DFT results

tetragonal ordered Mg0.25Zn0.75Ni (space group P4/mmm, no. 123); r2SCAN; incompressibility: 147 GPa
tetragonal LiTl4F5 (space group I4/m, no. 87); r2SCAN+rVV10; incompressibility: 31 GPa
cubic ScAuLiAl (space group F-43m, no. 216); MACE-MPA-0 (machine-learned potential); incompressibility: 87 GPa
hexagonal Zr3PdPt2In3 (space group P-62m, no. 189); r2SCAN; incompressibility: 147 GPa